DFT results

At the r²SCAN+rVV10 level, triclinic C₂₂H₁₆F₆N₄O₈S₂U (P1̄) shows a field gradient Vzz (U) of 83.2 ×10²¹ V/m², a field gradient's asymmetry (U) of 0.13, a field gradient Vzz (S) of -3.62 ×10²¹ V/m², a field gradient's asymmetry (S) of 0.60, a quadrupole coupling size (S) of 6.08 MHz and a highest NQR line (S) of 3.22 MHz.

At the r²SCAN+rVV10 level, orthorhombic SnClF (Pnma) shows a field gradient Vzz (F) of -6.68 ×10²¹ V/m² and a field gradient's asymmetry (F) of 0.22.

According to r²SCAN, tetragonal La₂AgGa₁₀ (I4/mmm) has a field gradient Vzz (La) of 1.68 ×10²¹ V/m², a field gradient's asymmetry (La) of 0.00, a quadrupole coupling size (La) of 8.39 MHz, a highest NQR line (La) of 1.80 MHz, a field gradient Vzz (Ag) of 1.62 ×10²¹ V/m² and a field gradient's asymmetry (Ag) of 0.00.

At the r²SCAN+U level, monoclinic KUTiO₅ (C2/c) shows a field gradient Vzz (K) of 2.91 ×10²¹ V/m², a field gradient's asymmetry (K) of 0.55, a quadrupole coupling size (K) of 4.25 MHz, a highest NQR line (K) of 2.23 MHz, a field gradient Vzz (Ti) of -1.70 ×10²¹ V/m² and a field gradient's asymmetry (Ti) of 0.55.

According to r²SCAN+rVV10, triclinic Re₃Se₄Cl (P1̄) has a field gradient Vzz (Cl) of 17.7 ×10²¹ V/m², a field gradient's asymmetry (Cl) of 0.02, a quadrupole coupling size (Cl) of 35.0 MHz and a highest NQR line (Cl) of 17.5 MHz.

According to r²SCAN+rVV10, orthorhombic Fr₂PbTe₂ (Ibam) has a field gradient Vzz (Fr) of -6.83 ×10²¹ V/m², a field gradient's asymmetry (Fr) of 0.08, a field gradient Vzz (Pb) of -4.94 ×10²¹ V/m², a field gradient's asymmetry (Pb) of 0.10, a field gradient Vzz (Te) of -17.3 ×10²¹ V/m² and a field gradient's asymmetry (Te) of 0.72.

According to r²SCAN, tetragonal Pt₉In₂Al (P4/mmm) has a field gradient Vzz (In) of 1.35 ×10²¹ V/m², a field gradient's asymmetry (In) of 0.00, a quadrupole coupling size (In) of 25.2 MHz, a highest NQR line (In) of 4.20 MHz, a field gradient Vzz (Al) of -0.40 ×10²¹ V/m² and a field gradient's asymmetry (Al) of 0.00.

According to r²SCAN, orthorhombic La₆Ga₅Al (Immm) has a field gradient Vzz (Al) of -0.15 ×10²¹ V/m², a field gradient's asymmetry (Al) of 0.42, a quadrupole coupling size (Al) of 0.531 MHz and a highest NQR line (Al) of 0.154 MHz.

At the r²SCAN level, Cs3RbZn2F9 (P-3m1) shows a field gradient Vzz (Rb) of -5.56 ×10²¹ V/m², a field gradient's asymmetry (Rb) of 0.00, a quadrupole coupling size (Rb) of 18.0 MHz, a highest NQR line (Rb) of 8.98 MHz, a field gradient Vzz (Zn) of 1.27 ×10²¹ V/m² and a field gradient's asymmetry (Zn) of 0.00.

At the r²SCAN level, tetragonal Sc₄Co₅Al (P4/mmm) shows a field gradient Vzz (Al) of -0.73 ×10²¹ V/m², a field gradient's asymmetry (Al) of 0.00, a quadrupole coupling size (Al) of 2.59 MHz and a highest NQR line (Al) of 0.776 MHz.

According to r²SCAN, tetragonal La₃PdIn₁₁ (P4/mmm) has a field gradient Vzz (Pd) of -1.25 ×10²¹ V/m², a field gradient's asymmetry (Pd) of 0.00, a quadrupole coupling size (Pd) of 19.9 MHz and a highest NQR line (Pd) of 5.96 MHz.

According to r²SCAN, La2Y4Sn3O2 (I4/mmm) has a field gradient Vzz (La) of -2.99 ×10²¹ V/m², a field gradient's asymmetry (La) of 0.00, a quadrupole coupling size (La) of 14.9 MHz, a highest NQR line (La) of 3.20 MHz, a field gradient Vzz (Y) of -4.61 ×10²¹ V/m² and a field gradient's asymmetry (Y) of 0.07.

According to r²SCAN, tetragonal Sc₅Ni₂Sn (I4/mcm) has a field gradient Vzz (Ni) of -3.87 ×10²¹ V/m², a field gradient's asymmetry (Ni) of 0.18, a quadrupole coupling size (Ni) of 15.1 MHz, a highest NQR line (Ni) of 7.61 MHz, a field gradient Vzz (Sn) of -3.70 ×10²¹ V/m² and a field gradient's asymmetry (Sn) of 0.00.

According to r²SCAN+rVV10, Ca2Zr2BiSb (P4mm) has a field gradient Vzz (Zr) of 3.32 ×10²¹ V/m², a field gradient's asymmetry (Zr) of 0.17, a quadrupole coupling size (Zr) of 14.1 MHz, a highest NQR line (Zr) of 4.22 MHz, a field gradient Vzz (Bi) of 4.79 ×10²¹ V/m² and a field gradient's asymmetry (Bi) of 0.00.

At the r²SCAN level, TiW2 (Fmmm) shows a field gradient Vzz (Ti) of 3.17 ×10²¹ V/m², a field gradient's asymmetry (Ti) of 0.64, a quadrupole coupling size (Ti) of 18.9 MHz, a highest NQR line (Ti) of 3.88 MHz, a field gradient Vzz (W) of -5.09 ×10²¹ V/m² and a field gradient's asymmetry (W) of 0.40.

According to r²SCAN, tetragonal Rh₂CrGa (I4/mmm) has a field gradient Vzz (Ga) of -0.66 ×10²¹ V/m², a field gradient's asymmetry (Ga) of 0.08, a quadrupole coupling size (Ga) of 2.72 MHz and a highest NQR line (Ga) of 1.36 MHz.

At the r²SCAN level, hexagonal YPd₃ (P6₃/mmc) shows a field gradient Vzz (Y) of -0.70 ×10²¹ V/m², a field gradient's asymmetry (Y) of 0.00, a field gradient Vzz (Pd) of -5.20 ×10²¹ V/m², a field gradient's asymmetry (Pd) of 0.80, a quadrupole coupling size (Pd) of 82.9 MHz and a highest NQR line (Pd) of 22.7 MHz.

According to r²SCAN, tetragonal CaTiIr₂ (P4/mmm) has a field gradient Vzz (Ca) of -3.45 ×10²¹ V/m², a field gradient's asymmetry (Ca) of 0.00, a quadrupole coupling size (Ca) of 3.40 MHz, a highest NQR line (Ca) of 0.728 MHz, a field gradient Vzz (Ti) of -1.23 ×10²¹ V/m² and a field gradient's asymmetry (Ti) of 0.00.

According to r²SCAN, monoclinic La₂Ru₃B₅ (C2) has a field gradient Vzz (La) of -17.3 ×10²¹ V/m², a field gradient's asymmetry (La) of 0.33, a quadrupole coupling size (La) of 86.1 MHz and a highest NQR line (La) of 18.3 MHz.

According to r²SCAN+rVV10, tetragonal MnFeTe₂ (P4̄m2) has a field gradient Vzz (Mn) of -0.46 ×10²¹ V/m², a field gradient's asymmetry (Mn) of 0.27, a quadrupole coupling size (Mn) of 3.70 MHz, a highest NQR line (Mn) of 1.09 MHz, a field gradient Vzz (Fe) of -9.96 ×10²¹ V/m² and a field gradient's asymmetry (Fe) of 0.63.

According to r²SCAN, tetragonal BaPdPtGe₂ (I4̄m2) has a field gradient Vzz (Ba) of -7.79 ×10²¹ V/m², a field gradient's asymmetry (Ba) of 0.00, a quadrupole coupling size (Ba) of 44.4 MHz, a highest NQR line (Ba) of 22.2 MHz, a field gradient Vzz (Pd) of 4.14 ×10²¹ V/m² and a field gradient's asymmetry (Pd) of 0.00.

At the r²SCAN+U level, tetragonal CuMg₃₀MnO₃₂ (P4/mmm) shows a field gradient Vzz (Cu) of -23.6 ×10²¹ V/m², a field gradient's asymmetry (Cu) of 0.00, a quadrupole coupling size (Cu) of 126 MHz, a highest NQR line (Cu) of 62.9 MHz, a field gradient Vzz (Mn) of -0.103 ×10²¹ V/m² and a field gradient's asymmetry (Mn) of 0.00.

At the r²SCAN+rVV10 level, KAgBeBr4 (P21/m) shows a field gradient Vzz (K) of -0.78 ×10²¹ V/m², a field gradient's asymmetry (K) of 0.39, a quadrupole coupling size (K) of 1.14 MHz, a highest NQR line (K) of 0.586 MHz, a field gradient Vzz (Ag) of -5.11 ×10²¹ V/m² and a field gradient's asymmetry (Ag) of 0.13.

According to r²SCAN, monoclinic AgZn₂WO₆ (C2/m) has a field gradient Vzz (W) of -42.5 ×10²¹ V/m² and a field gradient's asymmetry (W) of 0.12.

According to r²SCAN, orthorhombic Zr₂Rh₂Al (Immm) has a field gradient Vzz (Al) of 3.99 ×10²¹ V/m², a field gradient's asymmetry (Al) of 0.72, a quadrupole coupling size (Al) of 14.2 MHz and a highest NQR line (Al) of 3.92 MHz.

According to r²SCAN, NaBeAs (P63/mmc) has a field gradient Vzz (Na) of -0.38 ×10²¹ V/m², a field gradient's asymmetry (Na) of 0.00, a quadrupole coupling size (Na) of 0.952 MHz, a highest NQR line (Na) of 0.476 MHz, a field gradient Vzz (Be) of 0.94 ×10²¹ V/m² and a field gradient's asymmetry (Be) of 0.00.

At the r²SCAN level, tetragonal NiPd₄Zn₃ (P4/mmm) shows a field gradient Vzz (Ni) of -3.24 ×10²¹ V/m², a field gradient's asymmetry (Ni) of 0.00, a quadrupole coupling size (Ni) of 12.7 MHz, a highest NQR line (Ni) of 6.34 MHz, a field gradient Vzz (Pd) of 1.35 ×10²¹ V/m² and a field gradient's asymmetry (Pd) of 0.72.

At the r²SCAN level, hexagonal Tl₂ZrSi₃O₉ (P6₃/m) shows a field gradient Vzz (Tl) of 9.49 ×10²¹ V/m², a field gradient's asymmetry (Tl) of 0.00, a field gradient Vzz (Zr) of -1.97 ×10²¹ V/m², a field gradient's asymmetry (Zr) of 0.00, a quadrupole coupling size (Zr) of 8.38 MHz and a highest NQR line (Zr) of 2.51 MHz.

At the r²SCAN level, orthorhombic YMg₂Rh (Cmcm) shows a field gradient Vzz (Y) of 7.39 ×10²¹ V/m², a field gradient's asymmetry (Y) of 0.61, a field gradient Vzz (Mg) of -1.19 ×10²¹ V/m², a field gradient's asymmetry (Mg) of 0.89, a quadrupole coupling size (Mg) of 5.72 MHz and a highest NQR line (Mg) of 1.54 MHz.

According to r²SCAN, tetragonal YZrFe₄Si₄ (P4/mmm) has a field gradient Vzz (Fe) of -0.16 ×10²¹ V/m² and a field gradient's asymmetry (Fe) of 0.35.

At the r²SCAN+rVV10 level, orthorhombic CuSbTe₂ (Pna2₁) shows a field gradient Vzz (Cu) of 0.94 ×10²¹ V/m², a field gradient's asymmetry (Cu) of 0.75, a quadrupole coupling size (Cu) of 5.00 MHz, a highest NQR line (Cu) of 2.72 MHz, a field gradient Vzz (Sb) of 11.1 ×10²¹ V/m² and a field gradient's asymmetry (Sb) of 0.75.

According to r²SCAN, cubic Y₂Pd₂O₇ (Fd3̄m) has a field gradient Vzz (Y) of -10.1 ×10²¹ V/m² and a field gradient's asymmetry (Y) of 0.00.